Calculated properties

We ran r²SCAN on tetragonal Y1 Zr3 (space group P4/mmm, No. 123) and found that its a is 3.197 Å, its unit cell dimension c is 9.991 Å, its volumetric mass density is 5.895 g/cm^3 and its mean distance to the closest neighbouring atom is 3.183 Å.
When tetragonal Ba1 Be2 N2 (space group I4/mcm, No. 140) is calculated with HSE06, the calculated minimum direct band gap is 2.37 eV and the calculated SOC-corrected band gap is 2.32 eV.
We ran r²SCAN on monoclinic As2 Cs4 S5 (space group Cm, No. 8) and found that its r2SCAN band gap without spin-orbit coupling is 2.42 eV.
We ran r2SCAN+rVV10 and r2SCAN on hexagonal Ba1 O1 Te1 Zn1 (space group P6$_{3}$mc, No. 186) and found that its elastic constant C$_{11}$ is 89.3 GPa, its elastic constant C$_{12}$ is 51.3 GPa, its elastic constant C$_{13}$ is 31.4 GPa, its elastic constant C$_{33}$ is 65.5 GPa and its elastic constant C$_{44}$ is 21.2 GPa.
When orthorhombic Al10 Cu1 Ir1 (space group Pmmm, No. 47) (SL with (m, n) = (1, 1)) is calculated with HSE06 (remark: doubtful: it includes the strain energy of another functional's geometry), the E$_{form}$ is -0.22 eV per atom.
We ran r2SCAN+rVV10 with HSE06 band edges on V$_{\mathrm{Br}}$ in trigonal Br6 Ca1 Li1 Y1 (space group P$\bar{3}$1c, No. 163) (optimal growth conditions for forming the defect) and found that its defect formation energy at mid-gap is 0.15 eV.
When B replacing Si at the interface between C49-TiSi$_{2}$(021) and Si(110) (impurity sheet density 0.6×10¹⁴ cm⁻²) is calculated with r²SCAN (remark: the contact is strongly strained; the reference site may not be converged; an idealized interface; this method failed its lab check), the energy of segregation from the silicon interior to the interface is -0.79 eV and the segregation energy E$_{seg}$ referenced to C49-TiSi$_{2}$ bulk (negative = favors interface) is -0.40 eV.
We ran mBEEF on a (001)-oriented surface of monoclinic B3 V1 (space group C2/m, No. 12) (16.5 Å thick layer) and found that its calculated band gap is 0.00 eV.